Simulation summary

* Ti2B [C2/m]: SevenNet-l3i5 (machine-learned potential) unit cell volume 156.4 Å³, number of atoms in the cell 12, volume per atom 13.03 Å³
* La2O2(CN2) [P-3m1]: PBE unit cell volume (Z = 1) 117.5 Å³
* Sr2RhRuO6 [C2/m]: r²SCAN unit cell volume 510.4 Å³, number of atoms in the cell 40, volume per atom 12.76 Å³
* Ca2AuZn3 [Fmmm]: r²SCAN unit cell volume 1042 Å³, number of atoms in the cell 48, volume per atom 21.70 Å³
* Ni9Hf7Ti2 [Cm]: r²SCAN unit cell volume (Z = 2) 550.1 Å³
* Cs2KNaTe2 [Cmcm]: r²SCAN unit cell volume 1137 Å³, number of atoms in the cell 24
* Pd2GeP2Se [P-1]: r2SCAN+rVV10 unit cell volume 219.8 Å³, number of formula units Z 2, volume per atom 18.32 Å³
* Ca5Au2 [C2/c]: r2SCAN+rVV10 unit cell volume (Z = 4) 873.3 Å³